DFT results

Calculations on AuAgCl6 (space group R-3) (-0.5% biaxial strain in the (0001) plane) with CHGNet 0.3.0 (machine-learned potential) (remark: without LO-TO splitting) yield a highest zone-center phonon frequency of 223 cm⁻¹.
Calculations on Ba2AuAl7 (space group P-4m2) with MACE-MPA-0 (machine-learned potential) (remark: without LO-TO splitting) yield a highest zone-center phonon frequency of 295 cm⁻¹.
Calculations on HfSi₂ (space group P6₂22, No. 180) with HISS (remark: without LO-TO splitting) yield a highest zone-center phonon frequency of 366 cm⁻¹.
Calculations on RuAl7 (space group P4/mmm) with PET-OMat-S (machine-learned potential) (remark: without LO-TO splitting) yield a highest zone-center phonon frequency of 350 cm⁻¹.
With SevenNet-l3i5 (machine-learned potential), we obtain for HfRhPtPd (space group Pmmm, No. 47) (remark: without LO-TO splitting) a highest zone-center phonon frequency of 200 cm⁻¹.
With optB88-vdW, we obtain for Li₂BaCaP₂ (space group P3̄m1, No. 164) (remark: without LO-TO splitting) a highest zone-center phonon frequency of 425 cm⁻¹.
With GGA-PBEsol, we obtain for Ta₄Pd₅Au (space group Cmmm, No. 65) (remark: without LO-TO splitting) a highest zone-center phonon frequency of 205 cm⁻¹.
Calculations on EuMnCoP₂ (space group I4̄m2, No. 119) with PET-OMat-S (machine-learned potential) (remark: without LO-TO splitting) yield a highest zone-center phonon frequency of 415 cm⁻¹.